First-principles data

compound & space group & theory & remark & result \\
\hline
monoclinic Ni$_3$Au$_3$Sn$_2$ intermetallic & Pm, monoclinic & PET-OMat-S (machine-learned potential) & - & unit-cell volume 130.1 Å³; number of atoms in the cell 8 \\
cubic potassium nickel trichloride & Pm$\bar{3}$m, cubic & DFT-PBEsol & not the ground state; doubtful & cell volume (Z = 1) 101.4 Å³ \\
Pd6Ni & C2/m & MACE-MPA-0 (machine-learned potential) & - & unit cell volume 208.3 Å³; number of atoms in the cell 14; volume per atom 14.88 Å³ \\
triclinic C$_9$H$_7$N$_3$OTe & P$\bar{1}$, triclinic & r2SCAN+D3(BJ) & - & volume of the conventional unit cell (42 atoms) 462.4 Å³ \\
tetragonal lithium phosphate & I$\bar{4}$2m, tetragonal & r2SCAN0 & - & volume of the conventional unit cell 150.1 Å³; number of formula units Z 2; volume per atom 9.380 Å³ \\
cubic Mg$_6$GaO$_8$ (magnesium gallium oxide) & Fm$\bar{3}$m, cubic & DFT-r2SCAN & - & conventional cell volume 589.2 Å³; number of atoms in the cell 60 \\
orthorhombic AgMg$_2$GaS$_4$ (silver magnesium gallium sulfide) & Pmn2$_1$, orthorhombic & DFT-r2SCAN & - & volume of the conventional unit cell (16 atoms) 353.8 Å³ \\
hexagonal Mo$_2$Fe$_3$Ni intermetallic & P6$_3$/mmc, hexagonal & DFT-r2SCAN & - & volume of the unit cell (12 atoms) 150.6 Å³ \\
NaIrS2 & Fd-3m & r2SCAN+rVV10 & - & cell volume 1101 Å³; number of atoms in the cell 64 \\
β-Al$_2$Ca$_3$N$_4$ & - & DFT-HSE06 & - & conventional cell volume (Z = 4) 476.3 Å³ \\
orthorhombic ZrTiVO$_6$ (zirconium titanium vanadium oxide) & Pca2$_1$, orthorhombic & r2SCAN+U & - & volume of the unit cell 375.5 Å³; number of atoms in the cell 36 \\
hexagonal TiPdGe (titanium palladium germanide) & P$\bar{6}$2m, hexagonal & DFT-HSE06 & - & volume of the conventional unit cell 138.8 Å³; number of atoms in the cell 9 \\
trigonal Hg$_2$Cd$_2$SSe$_3$ & P3m1, trigonal & Stillinger-Weber (force field) & - & cell volume V 217.3 Å³; number of atoms in the cell 8; volume per atom 27.17 Å³ \\
PtNi3 & C2/m & DFT-PBE & - & unit cell volume 195.4 Å³; number of formula units Z 4 \\
trigonal Ag$_2$ZnGa$_2$ intermetallic & P$\bar{3}$m1, trigonal & HSE12s & - & volume of the conventional unit cell 92.37 Å³; number of atoms in the cell 5; volume per atom 18.47 Å³ \\
Mo2RhCo & P4/mmm & DFT (LDA) & - & unit cell volume (4 atoms) 52.44 Å³ \\